DFT results

| Formula | Symmetry | Case | expt. | Theory | Result |
|---|---|---|---|---|---|
| Bi₃SbSe₃ | P2₁/m, #11 | - | - | r2SCAN+rVV10 | occupied Sb 5p band center relative to the valence band maximum -2.25 eV; number of 4p electrons per selenium atom in filled states 4.5; occupied Se 4p band center relative to the valence band maximum -2.30 eV |
| Sr₆Ag₅Au | Cmmm, #65 | - | - | r2SCAN | mean Bader effective charge QB of Sr 1.30 e; mean Bader effective charge QB of Ag -1.24 e; mean Bader effective charge QB of Au -1.57 e |
| ZnGeO₃ ilmenite | - | p-type conduction | - | r2SCAN+SOC | maximum S²σ/τ at 300 K 39 ×10¹⁰ W/(m K² s); maximum S²σ/τ at 600 K 55 ×10¹⁰ W/(m K² s); maximum S²σ/τ at 900 K 59 ×10¹⁰ W/(m K² s) |
| Ce₄AmO₉ | Imm2, #44 | - | - | r2SCAN+U | net spin moment 0.50 μB/atom |
| Hf₃N₄ | C2/m, #12 | - | Hf3N4 (phase not stated): bulk modulus 227 GPa | r2SCAN | ∂Eg/∂p -19.9 meV/GPa; theoretical ∂Eg/∂(ln V) 4.13 eV; theoretical V(∂Eg^dir/∂V) 4.45 eV; bulk modulus (K) 207 GPa |
| AgFeF₅ | C2/c, #15 | - | - | r2SCAN+U | average Ag vibrational frequency ωav 147 1/cm; average Fe vibrational frequency ωav 284 1/cm; average F vibrational frequency ωav 275 1/cm |
| Ru4InSn6 | I-42m | - | - | r2SCAN | atomic volume 20.9 Å³/atom |
| ScZrAl₂ | Pmma, #51 | - | - | r2SCAN | Js 0.038 T; spin polarization of the density of states at the Fermi level 11 % |
| KTl(SeH)₂ | I4/m, #87 | - | - | r2SCAN | E(VB) − E(VB−1) 0.14 eV |
| RbTiO(PO₄) | Pna2₁, #33 | O self-interstitial | - | r2SCAN with HSE06 band edges | PL band width W(300 K) for electron capture by the +1 state 0.85 eV |
| Mn3CoB4 | Imm2 | - | - | r2SCAN | maximum local moment m_max 2.43 Bohr magnetons; Js 1.29 T; magnitude of the spin polarization at the Fermi level 36 %; magnetic energy difference ΔE = E_other − EFM (lowest-energy other order) 9 meV per magnetic atom |
| Y₂Ga₇ | P3̄m1, #164 | - | - | r2SCAN | λ_dip (reflectance) 440 nm; R at the reflectance dip 62 % |